First-principles data

1. B2 AuMg (No. 221): EAM (force field) unit-cell volume (Z = 1) 38.17 Å³
2. cubic Hf3TiN (No. 221): AM05 unit-cell volume (5 atoms) 85.40 Å³
3. tetragonal Ba2TlNbO6 (No. 87): r2SCAN meta-GGA volume of the conventional unit cell 299.1 Å³, number of formula units Z 2, volume per atom 14.96 Å³
4. zinc silicate-I: DFT (PBEsol) unit cell volume (hexagonal axes) 1566 Å³, number of formula units Z 18, volume per atom 12.43 Å³